Calculated properties

We ran PET-OMat-S (machine-learned potential) on MgIr3 in Imm2 and found that its cell volume V is 117.7 Å³, its number of atoms in the cell is 8 and its volume per atom is 14.71 Å³.